Computed values

## NiCo2 (I41/amd, tetragonal)
MEAM (force field) results
unit cell volume: 264.0 Å³
number of atoms in the cell: 24

## SnCuNiPd (I-4m2, tetragonal)
rev-vdW-DF2 results
unit cell volume: 115.0 Å³
number of atoms in the cell: 8

## CoLaSi (P4/nmm, tetragonal)
rev-vdW-DF2 results
unit cell volume: 116.7 Å³
number of formula units Z: 2
volume per atom: 19.45 Å³

## RhFeNaO4 (Pc, monoclinic)
r2SCAN+U results
unit cell volume: 176.7 Å³
number of atoms in the cell: 14

## B4PAsSb2 (Pmm2, orthorhombic)
LDA results
unit cell volume (8 atoms): 118.0 Å³

## HgCuBa2O4 (P4/mmm, tetragonal)
r2SCAN+U results
unit cell volume (Z = 1): 146.1 Å³

## UCsCl4 (C2/c, monoclinic)
r2SCAN+U results
unit cell volume: 847.0 Å³
number of atoms in the cell: 24

## BiPt3IrHfSc3Sb3 (R3m, rhombohedral)
PBEsol results
unit cell volume (hexagonal axes): 762.8 Å³
number of formula units Z: 3

## GaCoFe4 (Cm, monoclinic)
MACE-MPA-0 (machine-learned potential) results
unit cell volume (12 atoms): 144.7 Å³

## SnAuAgS2Te (Cc, monoclinic)
PBEsol results
unit cell volume: 620.0 Å³
number of formula units Z: 4

## cubic K2NiFeC6N6
r²SCAN results
unit cell volume: 1048 Å³
number of formula units Z: 4
volume per atom: 16.38 Å³

## SnSe (F-43m)
r2SCAN+rVV10 results
unit cell volume (Z = 4): 297.8 Å³
volume per atom: 37.23 Å³

## Ni3ZnY2 (R-3m, rhombohedral)
PBEsol results
unit cell volume (hexagonal axes): 279.9 Å³
number of atoms in the cell: 18

## AuAgS (C2/c, monoclinic)
rev-vdW-DF2 results
unit cell volume: 539.3 Å³
number of formula units Z: 8

## VSb2 (I4/mcm)
r²SCAN results
unit cell volume (12 atoms): 240.5 Å³
volume per atom: 20.04 Å³

## HgTl2S2 (Pbca, orthorhombic)
r²SCAN results
unit cell volume: 629.0 Å³
number of formula units Z: 4